Simulation summary

Task: estimate the vdW-DF2 result for HfPtSe2Te2 in C2/m.
Answer: density of states within about 0.4 eV of the Fermi energy 0.299 states/eV per atom

Q: What does r2SCAN give for monoclinic C3S2TeY6 in C2/m?
A: The absorptance averaged over the solar spectrum in the opaque limit is 67 %, the luminous transmittance of a 10 nm thick film is 45 %, the spectral width of the indefinite-permittivity range is 0.00 eV and the mean imaginary dielectric constant ε₂ due to interband transitions at wavelengths of 800 to 2500 nm is 6.0.

Task: estimate the r2SCAN result for tetragonal intermetallic Nb3Pd2Cu in P4/mmm.
Answer: electric field gradient (EFG) V_zz at palladium nuclei -0.93 ×10²¹ V/m², Pd quadrupolar asymmetry parameter η_Q 0.00, magnitude of the Pd quadrupole coupling constant 14.8 MHz, highest Pd NQR frequency 4.44 MHz, electric field gradient (EFG) V_zz at copper nuclei -2.65 ×10²¹ V/m² and Cu quadrupolar asymmetry parameter η_Q 0.00

Q: What does r2SCAN give for CoNi5Ga2 in Pbam?
A: The ΔE_f is -0.23 eV atom⁻¹.

Q: What does r²SCAN+rVV10 give for rhombohedral sodium silver yttrium chloride NaAg2YCl6 in R3?
A: The calculated electronic band gap is 3.33 eV.

Task: estimate the r2SCAN result for tetragonal intermetallic YScMg in I4mm.
Answer: magnetization 0.16 T and spin polarization at E_F -3 %

Task: estimate the r2SCAN result for the (010) surface plane of wurtzite-derived N3PZn2 (terminated by N over Zn2P).
Answer: outward shift δz of outer N atoms with respect to mid-slab -0.12 angstrom

Q: What does r²SCAN+rVV10 give for rhombohedral LaNiO3?
A: The density of states within about 0.4 eV of the Fermi energy is 0.274 states/eV per atom.